Calculated properties

Q: What does DFT-PBEsol give for LaSmRh4Si4 in Cmmm?
A: The unit cell volume is 336.8 Å³ and the number of formula units Z is 2.

Task: estimate the r²SCAN+rVV10 result for AuPS$_{4}$ in P-1.
Answer: unit cell volume 306.4 Å³, number of formula units Z 2 and volume per atom 25.53 Å³